{"compound": "Cs2AgYCl6", "space_group": "Fm-3m", "method": "LDA", "cell volume (Z = 4) [Å³]": 1122, "volume per atom [Å³]": 28.05}
{"compound": "Y2ScGa3O9", "space_group": "P63cm", "method": "HSE06", "cell volume [Å³]": 352.8, "number of formula units Z": 2}
{"compound": "Y2Ni2Cu15", "space_group": "R-3m", "method": "r2SCAN", "unit-cell volume (hexagonal axes) [Å³]": 753.5, "number of formula units Z": 3, "volume per atom [Å³]": 13.22}
{"compound": "SrCaPt2Ga4", "space_group": "Amm2", "method": "r2SCAN", "unit cell volume [Å³]": 328.3, "number of formula units Z": 2}
{"compound": "GaAl4As5", "space_group": "I-4m2", "method": "MACE-MPA-0 (machine-learned potential)", "cell volume [Å³]": 468.9, "number of formula units Z": 2}
{"compound": "TaNi3Al2", "space_group": "Cmmm", "method": "r2SCAN", "unit cell volume [Å³]": 152.6, "number of atoms in the cell": 12, "volume per atom [Å³]": 12.72}
{"compound": "beta-magnesium arsenide", "method": "BEEF-vdW", "unit cell volume (5 atoms) [Å³]": 108.9}
{"compound": "SrPdBi", "space_group": "Pnma", "method": "r2SCAN", "cell volume [Å³]": 317.6, "number of atoms in the cell": 12, "volume per atom [Å³]": 26.47}
{"compound": "Cd2Zn3SSe4", "space_group": "Cm", "method": "HSE06", "unit-cell volume [Å³]": 492.8, "number of formula units Z": 2}
{"compound": "CaSbAsO6", "space_group": "P312", "method": "r2SCAN", "unit-cell volume [Å³]": 112.3, "number of atoms in the cell": 9}
{"compound": "AlHf4N3", "space_group": "P63/mmc", "method": "PBEsol", "unit cell volume [Å³]": 214.4, "number of atoms in the cell": 16}
{"compound": "TiMo5", "space_group": "P4/mmm", "method": "r2SCAN", "unit cell volume (6 atoms) [Å³]": 93.94}
{"compound": "antiperovskite Sc3BPb", "method": "PBEsol", "volume of the conventional unit cell [Å³]": 99.34, "number of formula units Z": 1, "volume per atom [Å³]": 19.87}
{"compound": "PdNiAs", "space_group": "P-62m", "method": "HSE12s", "volume of the unit cell (9 atoms) [Å³]": 120.7}
{"compound": "SnSCNF", "space_group": "Pnma", "method": "optPBE-vdW", "unit cell volume (Z = 4) [Å³]": 409.8}
{"compound": "Ta2NbC3", "space_group": "Immm", "method": "r2SCAN", "unit cell volume (12 atoms) [Å³]": 133.9, "volume per atom [Å³]": 11.16}